Simulation summary

Sc4SbTe4 (C2/m)
functional: r2SCAN+rVV10
ε$_2$ at 0.5 eV excluding the intraband (Drude) term: 4.4
ε$_2$ at 0.75 eV excluding the intraband (Drude) term: 3.4
ε$_2$ at 1 eV excluding the intraband (Drude) term: 2.3
ε$_2$ at 1.25 eV excluding the intraband (Drude) term: 4.2
ε$_2$ at 1.5 eV excluding the intraband (Drude) term: 6.6
ε$_2$ at 2 eV excluding the intraband (Drude) term: 9.9

Sc4GaAsTe2 (P2/m)
functional: DFT-r2SCAN
ε$_2$ at 0.5 eV excluding the intraband (Drude) term: 28
ε$_2$ at 0.75 eV excluding the intraband (Drude) term: 23
ε$_2$ at 1 eV excluding the intraband (Drude) term: 17
ε$_2$ at 1.25 eV excluding the intraband (Drude) term: 15
ε$_2$ at 1.5 eV excluding the intraband (Drude) term: 13
ε$_2$ at 2 eV excluding the intraband (Drude) term: 10

Pt$_4$Ru (I4/m)
functional: DFT-r2SCAN
ε$_2$ at 3 eV excluding the intraband (Drude) term: 13
ε$_2$ at 5 eV excluding the intraband (Drude) term: 4.3

Au$_7$Ga$_5$ (P-1)
functional: DFT-r2SCAN
ε$_2$ at 0.5 eV excluding the intraband (Drude) term: 107
ε$_2$ at 0.75 eV excluding the intraband (Drude) term: 86
ε$_2$ at 1 eV excluding the intraband (Drude) term: 62
ε$_2$ at 1.25 eV excluding the intraband (Drude) term: 44
ε$_2$ at 1.5 eV excluding the intraband (Drude) term: 35
ε$_2$ at 2 eV excluding the intraband (Drude) term: 23

InRu$_2$Ta (P4/mmm)
functional: DFT-r2SCAN
ε$_2$ at 0.5 eV excluding the intraband (Drude) term: 28
ε$_2$ at 0.75 eV excluding the intraband (Drude) term: 18
ε$_2$ at 1 eV excluding the intraband (Drude) term: 15
ε$_2$ at 1.25 eV excluding the intraband (Drude) term: 18
ε$_2$ at 1.5 eV excluding the intraband (Drude) term: 17
ε$_2$ at 2 eV excluding the intraband (Drude) term: 23

AlLa$_2$Zn$_5$ (Cmcm)
functional: DFT-r2SCAN
ε$_2$ at 3 eV excluding the intraband (Drude) term: 11
ε$_2$ at 5 eV excluding the intraband (Drude) term: 8.3

Nb$_5$Pd$_4$Pt (P4/mmm)
functional: DFT-r2SCAN
ε$_2$ at 3 eV excluding the intraband (Drude) term: 15
ε$_2$ at 5 eV excluding the intraband (Drude) term: 11

Cu$_2$EuSi$_2$ (I4/mmm)
functional: DFT-r2SCAN
ε$_2$ at 0.5 eV excluding the intraband (Drude) term: 71
ε$_2$ at 0.75 eV excluding the intraband (Drude) term: 60
ε$_2$ at 1 eV excluding the intraband (Drude) term: 24
ε$_2$ at 1.25 eV excluding the intraband (Drude) term: 14
ε$_2$ at 1.5 eV excluding the intraband (Drude) term: 11
ε$_2$ at 2 eV excluding the intraband (Drude) term: 12

AgHg$_2$InS$_4$ (Cm)
functional: r2SCAN+rVV10
ε$_2$ at 3 eV excluding the intraband (Drude) term: 3.9
ε$_2$ at 5 eV excluding the intraband (Drude) term: 5.4

Al$_3$Ir$_2$NiZr$_3$ (P-62m)
functional: DFT-r2SCAN
ε$_2$ at 0.5 eV excluding the intraband (Drude) term: 48
ε$_2$ at 0.75 eV excluding the intraband (Drude) term: 25
ε$_2$ at 1 eV excluding the intraband (Drude) term: 26
ε$_2$ at 1.25 eV excluding the intraband (Drude) term: 30
ε$_2$ at 1.5 eV excluding the intraband (Drude) term: 38
ε$_2$ at 2 eV excluding the intraband (Drude) term: 23

La4Pt3Ga16 (P4/mmm)
functional: DFT-r2SCAN
ε$_2$ at 0.5 eV excluding the intraband (Drude) term: 50
ε$_2$ at 0.75 eV excluding the intraband (Drude) term: 35
ε$_2$ at 1 eV excluding the intraband (Drude) term: 37
ε$_2$ at 1.25 eV excluding the intraband (Drude) term: 36
ε$_2$ at 1.5 eV excluding the intraband (Drude) term: 38
ε$_2$ at 2 eV excluding the intraband (Drude) term: 29

CaEu2AsBr3 (P4/mmm)
functional: r2SCAN+rVV10
ε$_2$ at 0.5 eV excluding the intraband (Drude) term: 6.1
ε$_2$ at 0.75 eV excluding the intraband (Drude) term: 3.8
ε$_2$ at 1 eV excluding the intraband (Drude) term: 2.3
ε$_2$ at 1.25 eV excluding the intraband (Drude) term: 1.6
ε$_2$ at 1.5 eV excluding the intraband (Drude) term: 1.3
ε$_2$ at 2 eV excluding the intraband (Drude) term: 2.3

AlW$_2$ (P-3m1)
functional: DFT-r2SCAN
ε$_2$ at 3 eV excluding the intraband (Drude) term: 23
ε$_2$ at 5 eV excluding the intraband (Drude) term: 17

Hf2Ni2Pd (P4/mbm)
functional: DFT-r2SCAN
ε$_2$ at 3 eV excluding the intraband (Drude) term: 13
ε$_2$ at 5 eV excluding the intraband (Drude) term: 9.6

Au$_3$Sn$_2$Sr$_3$ (Cmcm)
functional: DFT-r2SCAN
ε$_2$ at 3 eV excluding the intraband (Drude) term: 8.3
ε$_2$ at 5 eV excluding the intraband (Drude) term: 5.3

chalcopyrite CuSe$_2$Tl
functional: DFT-r2SCAN
ε$_2$ at 0.5 eV excluding the intraband (Drude) term: 8.8
ε$_2$ at 0.75 eV excluding the intraband (Drude) term: 12
ε$_2$ at 1 eV excluding the intraband (Drude) term: 21
ε$_2$ at 1.25 eV excluding the intraband (Drude) term: 17
ε$_2$ at 1.5 eV excluding the intraband (Drude) term: 12
ε$_2$ at 2 eV excluding the intraband (Drude) term: 8.1

Ga$_2$NiRh (P4/mmm)
functional: DFT-r2SCAN
ε$_2$ at 0.5 eV excluding the intraband (Drude) term: 36
ε$_2$ at 0.75 eV excluding the intraband (Drude) term: 34
ε$_2$ at 1 eV excluding the intraband (Drude) term: 30
ε$_2$ at 1.25 eV excluding the intraband (Drude) term: 23
ε$_2$ at 1.5 eV excluding the intraband (Drude) term: 16
ε$_2$ at 2 eV excluding the intraband (Drude) term: 12

HfZrRh6 (P4/mmm)
functional: DFT-r2SCAN
ε$_2$ at 0.5 eV excluding the intraband (Drude) term: 22
ε$_2$ at 0.75 eV excluding the intraband (Drude) term: 38
ε$_2$ at 1 eV excluding the intraband (Drude) term: 58
ε$_2$ at 1.25 eV excluding the intraband (Drude) term: 48
ε$_2$ at 1.5 eV excluding the intraband (Drude) term: 37
ε$_2$ at 2 eV excluding the intraband (Drude) term: 18

GePd$_3$Se (Pmc2$_1$)
functional: DFT-r2SCAN
ε$_2$ at 3 eV excluding the intraband (Drude) term: 11
ε$_2$ at 5 eV excluding the intraband (Drude) term: 5.8

Ag$_4$In$_2$La$_3$ (C2/m)
functional: DFT-r2SCAN
ε$_2$ at 0.5 eV excluding the intraband (Drude) term: 69
ε$_2$ at 0.75 eV excluding the intraband (Drude) term: 52
ε$_2$ at 1 eV excluding the intraband (Drude) term: 35
ε$_2$ at 1.25 eV excluding the intraband (Drude) term: 26
ε$_2$ at 1.5 eV excluding the intraband (Drude) term: 22
ε$_2$ at 2 eV excluding the intraband (Drude) term: 13

MgIrGe (Pnma)
functional: DFT-r2SCAN
ε$_2$ at 3 eV excluding the intraband (Drude) term: 11
ε$_2$ at 5 eV excluding the intraband (Drude) term: 9.2

Nb$_3$Ta$_2$W$_3$ (Immm)
functional: DFT-r2SCAN
ε$_2$ at 0.5 eV excluding the intraband (Drude) term: 95
ε$_2$ at 0.75 eV excluding the intraband (Drude) term: 38
ε$_2$ at 1 eV excluding the intraband (Drude) term: 20
ε$_2$ at 1.25 eV excluding the intraband (Drude) term: 21
ε$_2$ at 1.5 eV excluding the intraband (Drude) term: 21
ε$_2$ at 2 eV excluding the intraband (Drude) term: 22

HoRuB4 (Pbam)
functional: DFT-r2SCAN
ε$_2$ at 3 eV excluding the intraband (Drude) term: 14
ε$_2$ at 5 eV excluding the intraband (Drude) term: 10

Fe$_2$Ni (Cmcm)
functional: DFT-r2SCAN
ε$_2$ at 0.5 eV excluding the intraband (Drude) term: 35
ε$_2$ at 0.75 eV excluding the intraband (Drude) term: 33
ε$_2$ at 1 eV excluding the intraband (Drude) term: 27
ε$_2$ at 1.25 eV excluding the intraband (Drude) term: 22
ε$_2$ at 1.5 eV excluding the intraband (Drude) term: 22
ε$_2$ at 2 eV excluding the intraband (Drude) term: 19